Calculated properties

Formula & Space group & Method & Result \\
\hline
Nd3Sb5O12 & I-43m & r²SCAN & centroid of the Nd-projected phonon DOS 140 cm^-1; centroid of the Sb-projected phonon DOS 164 cm^-1; centroid of the O-projected phonon DOS 395 cm^-1 \\
LiSr2(CN2)I3 & Fd-3m & r²SCAN & centroid of the Li-projected phonon DOS 214 cm^-1; centroid of the Sr-projected phonon DOS 105 cm^-1; centroid of the C-projected phonon DOS 853 cm^-1; centroid of the N-projected phonon DOS 552 cm^-1; centroid of the I-projected phonon DOS 70 cm^-1 \\
Rb2CuBr3 & Pnma & r2SCAN+rVV10 & centroid of the Rb-projected phonon DOS 77 cm^-1; centroid of the Cu-projected phonon DOS 92 cm^-1; centroid of the Br-projected phonon DOS 94 cm^-1 \\
Sc2CuAl3 & R-3m, no. 166 & r²SCAN & centroid of the Sc-projected phonon DOS 189 cm^-1; centroid of the Cu-projected phonon DOS 138 cm^-1; centroid of the Al-projected phonon DOS 269 cm^-1 \\
silver arsenate (Ag3AsO4) & R3c, no. 161 & r²SCAN & centroid of the Ag-projected phonon DOS 80 cm^-1; centroid of the As-projected phonon DOS 307 cm^-1; centroid of the O-projected phonon DOS 417 cm^-1 \\
Ca3MnO4 & C2/m, no. 12 & r2SCAN+U & centroid of the Ca-projected phonon DOS 249 cm^-1; centroid of the Mn-projected phonon DOS 155 cm^-1; centroid of the O-projected phonon DOS 349 cm^-1 \\
germanium diselenide (GeSe2) & Fdd2, no. 43 & r2SCAN+rVV10 & centroid of the Ge-projected phonon DOS 203 cm^-1; centroid of the Se-projected phonon DOS 138 cm^-1 \\
PbAlIO6 & P312 & r²SCAN & centroid of the Pb-projected phonon DOS 70 cm^-1; centroid of the Al-projected phonon DOS 413 cm^-1; centroid of the I-projected phonon DOS 278 cm^-1; centroid of the O-projected phonon DOS 468 cm^-1 \\
Ti3Ni4Sb4 & I-42m, no. 121 & r²SCAN & centroid of the Ti-projected phonon DOS 237 cm^-1; centroid of the Ni-projected phonon DOS 212 cm^-1; centroid of the Sb-projected phonon DOS 149 cm^-1 \\
ε-iron monosilicide & P213, no. 198 & r²SCAN & centroid of the Fe-projected phonon DOS 252 cm^-1; centroid of the Si-projected phonon DOS 322 cm^-1 \\
BaV2O2F8 & P-1, no. 2 & r2SCAN+rVV10 & centroid of the Ba-projected phonon DOS 91 cm^-1; centroid of the V-projected phonon DOS 397 cm^-1; centroid of the O-projected phonon DOS 455 cm^-1; centroid of the F-projected phonon DOS 315 cm^-1 \\
CaCrO(PO4) & C2/c, no. 15 & r2SCAN+U & centroid of the Ca-projected phonon DOS 202 cm^-1; centroid of the Cr-projected phonon DOS 310 cm^-1; centroid of the P-projected phonon DOS 639 cm^-1; centroid of the O-projected phonon DOS 507 cm^-1 \\
Mg4MnTe5 & I-4, no. 82 & r2SCAN+rVV10 & centroid of the Mg-projected phonon DOS 227 cm^-1; centroid of the Mn-projected phonon DOS 154 cm^-1; centroid of the Te-projected phonon DOS 95 cm^-1 \\
Ag3(CO3)2 & P-1, no. 2 & r2SCAN+rVV10 & centroid of the Ag-projected phonon DOS 110 cm^-1; centroid of the C-projected phonon DOS 968 cm^-1; centroid of the O-projected phonon DOS 491 cm^-1 \\
C4H8CuF2N2O2 & P21/c & r2SCAN+rVV10 & centroid of the N-projected phonon DOS 689 cm^-1; centroid of the H-projected phonon DOS 1690 cm^-1; centroid of the Cu-projected phonon DOS 194 cm^-1; centroid of the C-projected phonon DOS 845 cm^-1; centroid of the O-projected phonon DOS 452 cm^-1; centroid of the F-projected phonon DOS 240 cm^-1 \\
V4MoS8 & P63/mmc, no. 194 & r²SCAN & average phonon frequency 280 cm^-1; Debye temperature from the first moment of the phonon density of states 538 K; largest gap in the phonon spectrum 0 cm^-1; phonon zero-point energy EZP 52.2 meV atom⁻¹; mass-specific isochoric heat capacity at 298 K 0.495 J/g·K \\
PbBi2Nb2O9 & Cmc21 & r²SCAN & centroid of the Pb-projected phonon DOS 76 cm^-1; centroid of the Bi-projected phonon DOS 97 cm^-1; centroid of the Nb-projected phonon DOS 250 cm^-1; centroid of the O-projected phonon DOS 386 cm^-1 \\
Mg2Ga2Se4S & P-3m1 & r2SCAN+rVV10 & centroid of the Mg-projected phonon DOS 227 cm^-1; centroid of the Ga-projected phonon DOS 177 cm^-1; centroid of the Se-projected phonon DOS 150 cm^-1; centroid of the S-projected phonon DOS 203 cm^-1 \\
CdSb2 & I4122, no. 98 & r2SCAN+rVV10 & centroid of the Cd-projected phonon DOS 83 cm^-1; centroid of the Sb-projected phonon DOS 113 cm^-1 \\
pyrochlore neodymium ruthenate & - & r²SCAN & average phonon frequency 335 cm^-1; Debye temperature from the first moment of the phonon density of states 642 K; largest gap in the phonon spectrum 0 cm^-1; phonon zero-point energy EZP 62.2 meV atom⁻¹; mass-specific isochoric heat capacity at 298 K 0.358 J/g·K \\
ZnCo(PO4)(OH) & P-1, no. 2 & r2SCAN+U & centroid of the Zn-projected phonon DOS 182 cm^-1; centroid of the Co-projected phonon DOS 208 cm^-1; centroid of the H-projected phonon DOS 1691 cm^-1; centroid of the P-projected phonon DOS 643 cm^-1; centroid of the O-projected phonon DOS 499 cm^-1 \\
lithium strontium orthosilicate (Li2SrSiO4) & P3121, no. 152 & r²SCAN & centroid of the Li-projected phonon DOS 439 cm^-1; centroid of the Sr-projected phonon DOS 144 cm^-1; centroid of the Si-projected phonon DOS 585 cm^-1; centroid of the O-projected phonon DOS 464 cm^-1 \\
EuTl2 & P63/mmc, no. 194 & r²SCAN & average phonon frequency 69 cm^-1; Debye temperature from the first moment of the phonon density of states 133 K; largest gap in the phonon spectrum 0 cm^-1; phonon zero-point energy EZP 12.9 meV atom⁻¹; mass-specific isochoric heat capacity at 298 K 0.132 J/g·K \\
RbAu(SeO4)2 & C2/m & r²SCAN & centroid of the Rb-projected phonon DOS 69 cm^-1; centroid of the Au-projected phonon DOS 146 cm^-1; centroid of the Se-projected phonon DOS 322 cm^-1; centroid of the O-projected phonon DOS 446 cm^-1 \\
Zn2Ge2AsP3 & C2 & r²SCAN & centroid of the Zn-projected phonon DOS 155 cm^-1; centroid of the Ge-projected phonon DOS 197 cm^-1; centroid of the As-projected phonon DOS 188 cm^-1; centroid of the P-projected phonon DOS 310 cm^-1 \\
Cs2KCoCl6 & Immm, no. 71 & r2SCAN+U+rVV10 & centroid of the Cs-projected phonon DOS 46 cm^-1; centroid of the K-projected phonon DOS 149 cm^-1; centroid of the Co-projected phonon DOS 187 cm^-1; centroid of the Cl-projected phonon DOS 144 cm^-1 \\
ZrSnO4 & I-4m2, no. 119 & r²SCAN & centroid of the Zr-projected phonon DOS 243 cm^-1; centroid of the Sn-projected phonon DOS 214 cm^-1; centroid of the O-projected phonon DOS 441 cm^-1 \\
ZnAl2TeSe3 & P1, no. 1 & r2SCAN+rVV10 & centroid of the Zn-projected phonon DOS 140 cm^-1; centroid of the Al-projected phonon DOS 306 cm^-1; centroid of the Te-projected phonon DOS 114 cm^-1; centroid of the Se-projected phonon DOS 148 cm^-1 \\
Sr6GaRu2O12 & C2/m, no. 12 & r²SCAN & centroid of the Sr-projected phonon DOS 136 cm^-1; centroid of the Ga-projected phonon DOS 230 cm^-1; centroid of the Ru-projected phonon DOS 266 cm^-1; centroid of the O-projected phonon DOS 369 cm^-1 \\
potassium gallium hydride (KGaH4) & Pnma, no. 62 & r²SCAN & centroid of the K-projected phonon DOS 96 cm^-1; centroid of the Ga-projected phonon DOS 121 cm^-1; centroid of the H-projected phonon DOS 1008 cm^-1 \\
Na4La3CeS8 & R-3m, no. 166 & r2SCAN+rVV10 & centroid of the Na-projected phonon DOS 142 cm^-1; centroid of the La-projected phonon DOS 115 cm^-1; centroid of the Ce-projected phonon DOS 114 cm^-1; centroid of the S-projected phonon DOS 204 cm^-1 \\
Ag5AuF4 & Cm, no. 8 & r²SCAN & centroid of the Ag-projected phonon DOS 109 cm^-1; centroid of the Au-projected phonon DOS 86 cm^-1; centroid of the F-projected phonon DOS 228 cm^-1 \\